DFT results

Q: What does r2SCAN meta-GGA give for CuSn with Fe on 1 of 10 Cu sites and Zn on 3 of 10 Sn sites (remark: it fails the test of stability)?
A: The volume change on formation from the elements is 0.04 %, the formation enthalpy is 0.0528 eV/atom and the formation energy relative to competing phases is 0.1196 eV/atom.

Task: estimate the r2SCAN meta-GGA result for Ag$_3$Sn with Zn substituted for 4 of the 18 Ag atoms.
Answer: volume change on formation from the elements -4.12 %, formation enthalpy 0.0265 eV/atom and formation energy relative to competing phases 0.045 eV/atom

Q: What does r2SCAN meta-GGA give for co-substituted CuGa$_2$ (Pt on 1/7 Cu sites, Sb on 3/14 Ga sites) (remark: it fails the test of stability)?
A: The volume change on formation from the elements is -6.98 %, the formation enthalpy is -0.0523 eV/atom and the formation energy relative to competing phases is 0.16 eV/atom.

Task: estimate the r2SCAN meta-GGA result for NiGa with Zn substituted for 3 of the 10 Ga atoms.
Answer: volume change on formation from the elements -16.4 %, formation enthalpy -0.349 eV/atom and formation energy relative to competing phases 0.0068 eV/atom

Q: What does r2SCAN meta-GGA give for co-substituted Cu$_6$Sn$_5$ (Co on 4/12 Cu sites, Al on 1/10 Sn sites)?
A: The volume change on formation from the elements is -7.87 %, the formation enthalpy is -0.0516 eV/atom and the formation energy relative to competing phases is 0.036 eV/atom.

Q: What does r2SCAN meta-GGA give for co-substituted Ni$_3$Al$_4$ (Co on 5/24 Ni sites, Sn on 3/32 Al sites)?
A: The volume change on formation from the elements is -6.97 %, the formation enthalpy is -0.563 eV/atom and the formation energy relative to competing phases is 0.039 eV/atom.

Q: What does r2SCAN meta-GGA give for Cu6Sn5 with Ni on 2 of 12 Cu sites?
A: The volume change on formation from the elements is -7.30 %, the formation enthalpy is -0.0975 eV/atom and the formation energy relative to competing phases is -0.0103 eV/atom.

Q: What does r2SCAN meta-GGA give for AuZn3 with Ni on 1 of 8 Au sites and Sn on 7 of 24 Zn sites (remark: it fails the test of stability)?
A: The volume change on formation from the elements is 4.72 %, the formation enthalpy is -0.0930 eV/atom and the formation energy relative to competing phases is 0.078 eV/atom.

Task: estimate the r2SCAN meta-GGA result for NiGa$_5$.
Answer: volume change on formation from the elements -11.3 %, formation enthalpy -88.8 kJ/mol, formation energy relative to competing phases 14.4 kJ/mol, Young modulus 136 GPa, bulk modulus B 91 GPa and shear modulus 55 GPa

Task: estimate the r2SCAN meta-GGA result for AgIn$_2$.
Answer: volume change on formation from the elements -3.84 %, formation enthalpy -12.63 kJ/mol and formation energy relative to competing phases -4.8 kJ/mol

Q: What does r2SCAN meta-GGA give for Cu5Sn4 with Co on 3 of 15 Cu sites?
A: The volume change on formation from the elements is -8.16 %, the formation enthalpy is -0.0365 eV/atom and the formation energy relative to competing phases is 0.0095 eV/atom.

Q: What does r2SCAN meta-GGA give for Pd$_2$In$_3$?
A: The volume change on formation from the elements is -8.15 %, the formation enthalpy is -270.5 kJ/mol, the formation energy relative to competing phases is -20.5 kJ/mol, the Young modulus is 117 GPa, the bulk modulus B is 106 GPa and the shear modulus is 44 GPa.

Task: estimate the r2SCAN meta-GGA result for Cu5Zn8 with Pd on 2 of 10 Cu sites.
Answer: volume change on formation from the elements -3.06 %, formation enthalpy -0.184 eV/atom and formation energy relative to competing phases 0.0079 eV/atom

Q: What does r2SCAN meta-GGA give for co-substituted AuIn$_2$ (Ni on 1/7 Au sites, Bi on 6/14 In sites) (remark: it fails the test of stability)?
A: The volume change on formation from the elements is -1.47 %, the formation enthalpy is -0.1354 eV/atom and the formation energy relative to competing phases is 0.0504 eV/atom.

Q: What does r2SCAN meta-GGA give for Au10In3 with Ni on 2 of 20 Au sites?
A: The volume change on formation from the elements is -6.72 %, the formation enthalpy is -0.111 eV/atom and the formation energy relative to competing phases is 0.021 eV/atom.

Q: What does r2SCAN meta-GGA give for co-substituted AuAl$_2$ (Ag on 1/7 Au sites, In on 7/14 Al sites) (remark: it fails the test of stability)?
A: The volume change on formation from the elements is 4.08 %, the formation enthalpy is -0.3057 eV/atom and the formation energy relative to competing phases is 0.0537 eV/atom.

Q: What does r2SCAN meta-GGA give for Ni3Sn2?
A: The volume change on formation from the elements is -14.33 %, the formation enthalpy is -128.25 kJ/mol and the formation energy relative to competing phases is -18.70 kJ/mol.

Q: What does r2SCAN meta-GGA give for co-substituted Cu$_{10}$Sn$_3$ (Co on 10/20 Cu sites, Zn on 2/6 Sn sites) (remark: it fails the test of stability)?
A: The volume change on formation from the elements is -6.05 %, the formation enthalpy is 0.0933 eV/atom and the formation energy relative to competing phases is 0.12 eV/atom.

Task: estimate the r2SCAN meta-GGA result for co-substituted PtAl (Pd on 1/12 Pt sites, Ga on 6/12 Al sites).
Answer: volume change on formation from the elements -10.6 %, formation enthalpy -0.894 eV/atom and formation energy relative to competing phases -0.0025 eV/atom

Task: estimate the r2SCAN meta-GGA result for Au2Al with Bi on 2 of 8 Al sites (remark: it fails the test of stability).
Answer: volume change on formation from the elements 1.42 %, formation enthalpy -0.1900 eV/atom and formation energy relative to competing phases 0.0593 eV/atom

Task: estimate the r2SCAN meta-GGA result for Ni$_2$Ga$_3$.
Answer: volume change on formation from the elements -13.6 %, formation enthalpy -206.0 kJ/mol and formation energy relative to competing phases -20.0 kJ/mol

Task: estimate the r2SCAN meta-GGA result for Pt$_3$In$_2$.
Answer: volume change on formation from the elements -4.19 %, formation enthalpy -281.0 kJ/mol, formation energy relative to competing phases -29.0 kJ/mol, Young modulus 166 GPa, bulk modulus B 144 GPa and shear modulus 64 GPa

Q: What does r2SCAN meta-GGA give for Cu$_3$Sb with Ni substituted for 7 of the 18 Cu atoms?
A: The volume change on formation from the elements is -16.3 %, the formation enthalpy is 0.00570 eV/atom and the formation energy relative to competing phases is 0.13 eV/atom.

Task: estimate the r2SCAN meta-GGA result for co-substituted Cu$_3$Sb (Ag on 5/18 Cu sites, Ga on 3/6 Sb sites).
Answer: volume change on formation from the elements -8.18 %, formation enthalpy 0.0480 eV/atom and formation energy relative to competing phases 0.10 eV/atom

Task: estimate the r2SCAN meta-GGA result for Ni3Ga7 with Pt on 2 of 6 Ni sites and Bi on 7 of 14 Ga sites (remark: it fails the test of stability).
Answer: volume change on formation from the elements -8.11 %, formation enthalpy -0.107 eV/atom and formation energy relative to competing phases 0.22 eV/atom

Task: estimate the r2SCAN meta-GGA result for Cu5Sn4 with Ag on 2 of 15 Cu sites and Al on 2 of 12 Sn sites.
Answer: volume change on formation from the elements -4.07 %, formation enthalpy -0.0317 eV/atom and formation energy relative to competing phases 0.057 eV/atom

Q: What does r2SCAN meta-GGA give for Au7In3 with Zn on 13 of 42 Au sites and Ga on 7 of 18 In sites (remark: it fails the test of stability)?
A: The volume change on formation from the elements is 0.367 %, the formation enthalpy is -0.171 eV/atom and the formation energy relative to competing phases is 0.066 eV/atom.

Task: estimate the r2SCAN meta-GGA result for co-substituted Ag$_3$Sn (Pd on 9/18 Ag sites, Pb on 1/6 Sn sites) (remark: it fails the test of stability).
Answer: volume change on formation from the elements -8.77 %, formation enthalpy -0.286 eV/atom and formation energy relative to competing phases 0.053 eV/atom

Task: estimate the r2SCAN meta-GGA result for AuSn with Fe substituted for 3 of the 10 Au atoms (remark: it fails the test of stability).
Answer: volume change on formation from the elements -0.227 %, formation enthalpy -0.0890 eV/atom and formation energy relative to competing phases 0.065 eV/atom

Q: What does r2SCAN meta-GGA give for co-substituted Ni$_3$Sn$_4$ (Cu on 3/9 Ni sites, Al on 6/12 Sn sites) (remark: it fails the test of stability)?
A: The volume change on formation from the elements is -5.11 %, the formation enthalpy is -0.241 eV/atom and the formation energy relative to competing phases is 0.16 eV/atom.

Task: estimate the r2SCAN meta-GGA result for PtPb2 with Sb on 3 of 16 Pb sites (remark: it fails the test of stability).
Answer: volume change on formation from the elements -8.51 %, formation enthalpy -0.1722 eV/atom and formation energy relative to competing phases 0.1129 eV/atom

Task: estimate the r2SCAN meta-GGA result for co-substituted Ni$_3$Sn (Ag on 9/18 Ni sites, Al on 2/6 Sn sites) (remark: it fails the test of stability).
Answer: volume change on formation from the elements -7.37 %, formation enthalpy -0.0339 eV/atom and formation energy relative to competing phases 0.20 eV/atom